DFT results

| Formula | Space group | Case | Theory | Remark | Result |
|---|---|---|---|---|---|
| a-Nb2O5-La2O3 (32 mol% La2O3, balance Nb2O5) | - | - | r2SCAN+rVV10 | a learned potential made the glass | specific heat capacity in the harmonic approximation at 100 K 0.191 J g⁻¹ K⁻¹; specific heat capacity in the harmonic approximation at 150 K 0.277 J g⁻¹ K⁻¹; specific heat capacity in the harmonic approximation at 200 K 0.342 J g⁻¹ K⁻¹; specific heat capacity in the harmonic approximation at 250 K 0.389 J g⁻¹ K⁻¹; specific heat capacity in the harmonic approximation at room temperature 0.425 J g⁻¹ K⁻¹; specific heat capacity in the harmonic approximation at 400 K 0.471 J g⁻¹ K⁻¹ |
| C1 Sb1 Sc3 | Pm-3m, no. 221 | - | r²SCAN | - | electronic density of states N(E_F) with SO coupling 0.59 per eV per atom |
| Al3 F12 Rb1 Tl2 | R-3m, no. 166 | - | r²SCAN | - | EFG V_zz (Al) -2.66 ×10²¹ V/m²; aluminum electric field gradient (EFG) asymmetry parameter 0.16; Al quadrupolar coupling constant C_Q (absolute value) 9.41 MHz; Al NQR frequency ν_NQR (highest line) 2.81 MHz |
| kesterite AgCuZnSnSe4 | - | silver vacancy, in the growth that favours it most | r2SCAN+rVV10 with HSE06 band edges | - | formation energy (charge 0, Fermi level at VBM) 0.73 eV; formation energy (charge -1, Fermi level at VBM) 0.76 eV |
| Er5Ru2O12 | C2/m | - | r²SCAN | 4f levels left out | ΔE_hull 0.0 meV per atom; calculated density 8.48 g/cm3; net moment of the non-4f electrons 0.00 μB per formula unit |
| Ru1 Se2 Zr6 | P-62m, no. 189 | - | r²SCAN | - | CIELAB lightness L* 80; redness (a*) 1; CIE 1976 b* coordinate 2; C*_ab 3 |
| Cu1 La1 O3 | Ama2, no. 40 | - | r²SCAN | - | lowest optical phonon frequency at Γ (imaginary shown as negative) 109.8 cm-1 |
| Hg4 S3 Se3 Zn2 | P1, no. 1 | - | Stillinger-Weber (force field) | - | lowest optical phonon frequency at Γ (imaginary shown as negative) 55.85 cm-1 |
| WRh4 | I4/m | on the lattice of CrRh4 | GGA-PBEsol | - | lowest optical phonon frequency at Γ (imaginary shown as negative) 162.3 cm-1 |
| CuZnCr4S8 | F-43m | at 300 K | r²SCAN | - | cubic-to-harmonic force ratio in percent at classical thermal displacements 17; percentage share of four-phonon interactions in the scattering of heat-conducting phonons 5; coherence contribution to lattice thermal conductivity in percent 1 |
| yavapaiite-type BaHf(PO4)2 | - | native oxygen interstitial | r2SCAN with HSE06 band edges | further charges may be stable | double donor level (+2/+1) below E_c 6.75 eV; donor level (+1/0) above E_v 1.72 eV; donor level (+1/0) below E_c 5.10 eV; transition level (0/-2) above E_v 3.47 eV; transition level (0/-2) below E_c 3.35 eV |
| Hf1 Se6 Te2 Zr3 | P3m1, no. 156 | at 4.5 GPa | rev-vdW-DF2 | - | volume 24 Å³/atom |
| Cs4Y3NpTe8 | R-3m | - | r2SCAN+rVV10 | - | mean atoms-in-molecules (AIM) basin volume for Cs 40.0 Å^3; mean atoms-in-molecules (AIM) basin volume for Y 16.9 Å^3; mean atoms-in-molecules (AIM) basin volume for Np 23.9 Å^3; mean atoms-in-molecules (AIM) basin volume for Te 49.6 Å^3 |
| Ir1 Ni1 Zr4 | I422, no. 97 | - | r²SCAN | - | Ni quadrupolar coupling constant C_Q (absolute value) 4.62 MHz; Ni NQR frequency ν_NQR (highest line) 2.31 MHz |
| Er7 I12 Ir1 | R-3, no. 148 | - | r2SCAN+rVV10 | - | electron effective mass m_n* (density of states) 4.7 mₑ; conduction-band effective DOS at room temperature 2.5e+20 per cm³; spacing of the two lowest CBs 0.29 eV; m_h 2.2 mₑ; hole DOS effective mass 6.5 mₑ; N_v at room temperature 4.2e+20 per cm³ |
| Co1 Mg1 O24 P6 Sn2 V3 | P1, no. 1 | - | r2SCAN+U | - | ΔE_hull 55 meV per atom; calculated density 3.69 g/cm3; spin-orbit-corrected formation energy per atom -2.388 eV atom⁻¹ |